VS (vanadium(II) sulfide) (space group P-6m2) by PBEsol → unit cell volume 25.46 Å³, number of atoms in the cell 2
TaGe2 (tantalum digermanide) (space group I4/mmm) by PBEsol → volume of the unit cell 95.23 Å³, number of atoms in the cell 6
MnNi6In (space group P4/mmm) by SevenNet-l3i5 (machine-learned potential) → cell volume (Z = 1) 95.00 Å³, volume per atom 11.87 Å³
MgCuP (space group P4/nmm) by MACE-MPA-0 (machine-learned potential) → volume of the unit cell (6 atoms) 91.08 Å³
Mn2NiSn (space group Ama2) by PBE → conventional cell volume (16 atoms) 223.0 Å³
Hf2ZrTi3Sn3 (space group Amm2) by MS-B86bl → unit cell volume (Z = 2) 368.2 Å³
NaBr (sodium bromide) (space group Cmcm) by PET-OMAD-S (machine-learned potential) → volume of the conventional unit cell (Z = 4) 221.8 Å³
Pt2TeSCl4 (space group P1) by SCAN+rVV10 → unit cell volume 187.8 Å³, number of atoms in the cell 8, volume per atom 23.48 Å³
D022 titanium trialuminide (space group I4/mmm) by PBE → unit cell volume 127.6 Å³, number of formula units Z 2, volume per atom 15.95 Å³
TiNi3P2 (space group Pmn21) by PBEsol → cell volume (Z = 2) 138.1 Å³
wurtzite indium monoantimonide (space group P63mc) by PBE → conventional cell volume 144.3 Å³, number of atoms in the cell 4
WMo5 (space group P-3m1) by r2SCAN → conventional cell volume 94.17 Å³, number of formula units Z 1
TlSe3Cl (space group R3m) by PBEsol → unit cell volume (hexagonal axes, Z = 3) 449.1 Å³
MgV3O(PO4)3 (space group P21/m) by r²SCAN+U → volume of the conventional unit cell 466.4 Å³, number of atoms in the cell 40
Fe3Ni4Ga (space group P4/mmm) by PBEsol → cell volume V 88.20 Å³, number of formula units Z 1, volume per atom 11.03 Å³
Li9Mg2CdO3 (space group P-3m1) by PBEsol → conventional cell volume 200.1 Å³, number of formula units Z 1, volume per atom 13.34 Å³
CaTi4N6 (space group Cmcm) by r2SCAN → unit cell volume (Z = 4) 466.4 Å³, volume per atom 10.60 Å³
ordered Sr0.5Ca0.5F2 (space group P4/mmm) by PBE → unit cell volume 92.71 Å³, number of atoms in the cell 6, volume per atom 15.45 Å³
NiCo2TiAl2 (space group P-4m2) by SevenNet-0 (machine-learned potential) → cell volume 181.7 Å³, number of formula units Z 2
MnCo4Pd (space group P2/m) by r2SCAN → unit-cell volume (6 atoms) 73.01 Å³
HfTiN2S (space group I4mm) by HSE06 → unit cell volume (10 atoms) 182.1 Å³
NiAs-type magnesium monosulfide by r²SCAN+rVV10 → unit-cell volume (4 atoms) 70.16 Å³
C6H4N2O7U (space group C2) by r²SCAN+rVV10 → unit cell volume 1006 Å³, number of atoms in the cell 80
TiPS (space group Immm) by PBEsol → unit cell volume (12 atoms) 178.2 Å³
HfTi3C2N2 (space group Pmm2) by GFN1-xTB (tight binding) → cell volume V 79.35 Å³, number of formula units Z 1, volume per atom 9.918 Å³
Cs2NaInSb2 (space group Ibam) by r²SCAN+rVV10 → unit cell volume 925.2 Å³, number of formula units Z 4
In (indium metal) (space group Fm-3m) by PBEsol → unit cell volume (4 atoms) 102.1 Å³
CaRh6Sb4 (space group P-6m2) by r²SCAN+rVV10 → cell volume V 197.7 Å³, number of atoms in the cell 11
Zr4BN3 (space group Pm-3m) by r2SCAN → unit-cell volume (8 atoms) 101.0 Å³
PtAl (space group P3m1) by rSCAN → unit cell volume 91.41 Å³, number of formula units Z 3
Pd6Ge2Si (space group P-6) by r2SCAN → volume of the conventional unit cell 133.6 Å³, number of atoms in the cell 9
Zn2NI (space group P3m1) by vdW-DF-cx → unit cell volume (Z = 1) 79.06 Å³